palladium dichloride (Im-3m)
functional: PBE
density: 2.73 g/cm³
energy above competing phases: 5 meV/atom
cohesive energy: 2.73 eV/atom
measured: PdCl2 (phase not stated): cohesive energy 2.83 eV per atom (heats of formation); PdCl2 (rhombic, Pnnm): density 4 g/cm³

CaZn₂ (P6/mmm), wavelength: 633, thickness: 10
functional: PBEsol
least plasma energy over polarisations: 6.39 eV
reflectance at 633 nm: 70 %
plasmonic quality −ε1/ε2 at 633 nm: 1.88
lightness L*: 87
redness a*: 0.00
yellowness b*: 0.00

La₂CuSbS₅ (Ima2)
functional: r2SCAN
density: 5.31 g/cm³
energy above competing phases: 2 meV/atom
cohesive energy: 4.77 eV/atom

WPdSi (F-43m)
functional: r2SCAN
lowest optical phonon at the zone centre (negative if imaginary): 163.8 cm⁻¹

InCrO₃ (R3c)
functional: r2SCAN+U+rVV10
formation energy: -2.12 eV per atom

URuB (Pnma), no spin
functional: r2SCAN
density: 13.32 g/cm³
cohesive energy: 6.24 eV/atom
states at Fermi level: 1.064 per eV per atom

TlMn₂FeSe₄ (P2)
functional: r2SCAN
largest atomic moment: 4.07 μB
magnetisation: 0.25 T
lead of parallel spins over the best other order: -471.5 meV per magnetic atom

Li₂TaAsO₆ (P4/m), on the lattice of Li2TaNbO6
functional: GW (G₀W₀@PBE)
theoretical band gap: 1.39 eV

manganese silicon nitride (P4₁2₁2)
functional: a study of an altermagnet's splitting in HSE06 (with r2SCAN's k-mesh correction)
remark: from a coarse k-mesh
mean altermagnetic splitting in HSE06: 0.099 eV

Mg₂STe (P-4m2)
functional: rev-vdW-DF2
volume: 27.8 Å³ per atom

V₄IrPtB₄ (Pmmm)
functional: r2SCAN
formation energy: -0.73 eV per atom

In₆N₂P₂SbAs (P3m1), 1 + 1 superlattice
functional: PBEsol
formation energy: 0.11 eV per atom